We ran HSE on Ga₈RuU₂ in No. 123 (remark: not the ground state; doubtful) and found that its unit-cell volume is 207.5 Å³, its number of formula units Z is 1 and its volume per atom is 18.86 Å³.